Computed values

crystal  symmetry  theory  formation energy [eV per atom]  measured
C15H12N4O4S  P-1  r2SCAN+rVV10  -0.1  -
rutile-type OsO2  -  r2SCAN+rVV10  -1.1  formation enthalpy = -295 kJ/mol (tetragonal, 298 K)
Sn2MoO6  P42/mnm  DFT-HSE06  -1.7  -
SrCuSn2  Cmcm, #63  DFT-r2SCAN  -0.5  -